Computed values

orthorhombic Cu3VO6 (space group #36)
functional: r2SCAN+U
bulk modulus: 59 GPa

monoclinic PtCo3Ni (space group #8)
functional: PBEsol
bulk modulus: 244 GPa

orthorhombic BiScSnO6 (space group #30)
functional: r2SCAN+rVV10
bulk modulus: 170 GPa

Rh4GaSi3 (space group R3)
functional: r2SCAN
bulk modulus: 192 GPa

hexagonal PdZn15 (space group #187)
functional: r2SCAN
bulk modulus: 105 GPa

TiRhZn2 (space group Pmmn)
functional: r2SCAN
bulk modulus: 154 GPa

tetragonal LiSr2RuO6 (space group #87)
functional: PBEsol
remark: doubtful
bulk modulus: 97 GPa

orthorhombic RhCu2 (space group #63), lattice fixed to that of NiCu2
functional: PBEsol
bulk modulus: 338 GPa

Mg11Zn4VS16 (space group I4/mmm)
functional: r2SCAN
bulk modulus: 85 GPa

Ca4ZnGa3 (space group Pmm2)
functional: r2SCAN
bulk modulus: 36 GPa

cubic ErCu4Hg (space group #216)
functional: r2SCAN
bulk modulus: 124 GPa

tetragonal AgCu2SiS4 (space group #121)
functional: r2SCAN
bulk modulus: 79 GPa